- AgCuVO4 in Pnma: r2SCAN+U number of 2p electrons per oxygen atom in filled states 4.9, occupied O 2p band center relative to the valence band maximum -3.36 eV
- monoclinic AgInGa₂ intermetallic in #11: DFT-r2SCAN number of 4s electrons per gallium atom in filled states 1.3, centroid of the occupied Ga 4s PDOS (E_F = 0) -5.80 eV, number of 4p electrons per gallium atom in filled states 2.0, centroid of the occupied Ga 4p PDOS (E_F = 0) -3.60 eV
- orthorhombic V₃SiB₄ in #47: DFT-r2SCAN number of 3d electrons per vanadium atom in filled states 4.0, centroid of the occupied V 3d PDOS (E_F = 0) -2.65 eV, number of 3p electrons per silicon atom in filled states 2.7, centroid of the occupied Si 3p PDOS (E_F = 0) -5.06 eV, number of 2p electrons per boron atom in filled states 2.6, centroid of the occupied B 2p PDOS (E_F = 0) -5.74 eV
- trigonal CsKBiF₆ (cesium potassium bismuth fluoride) in #163: DFT-r2SCAN number of 5p electrons per cesium atom in filled states 6.0, occupied Cs 5p band center relative to the valence band maximum -6.28 eV, number of 3p electrons per potassium atom in filled states 6.0, occupied K 3p band center relative to the valence band maximum -11.44 eV, number of 6s electrons per bismuth atom in filled states 1.5, occupied Bi 6s band center relative to the valence band maximum -8.13 eV